## KYO2 (space group R-3m), holes
HSE06 + SOC results
Seebeck coefficient at 900 K and a carrier concentration of 1e+18 cm⁻³: 898 μV/K
Seebeck coefficient at 900 K and a carrier concentration of 1e+19 cm⁻³: 700 μV/K
Seebeck coefficient at 900 K and a carrier concentration of 1e+20 cm⁻³: 502 μV/K
Seebeck coefficient at 900 K and a carrier concentration of 1e+21 cm⁻³: 306 μV/K

## AgInP2O7 (space group P21/c)
r2SCAN + SOC results
spin splitting of the valence band: 0.00 meV
VB spin-splitting coefficient α: 0.00 eV Å
spin-orbit-induced spin splitting in the conduction band: 0.00 meV
spin-splitting coefficient α for conduction electrons: 0.00 eV Å

## SnGe2Te3 (space group Immm)
r2SCAN+rVV10 results
Q_LSP (−ε′/ε″) at 633 nm: 0.82
solar absorptance of an opaque sample: 25 %
visible light transmission (VLT) through a 10 nm film: 9 %
spectral width of the hyperbolic regime: 0.00 eV
average interband ε₂ between 800 and 2500 nm: 73

## Ca2Fe(BO3)2 (space group P-1)
r2SCAN+U results
shear modulus: 38.3 GPa
Young's modulus E: 103 GPa
Poisson's ratio (μ): 0.35
ρ: 3.61 g/cm^3
modulus of hydrostatic compression: 109 GPa
universal anisotropy factor A_U: 3.1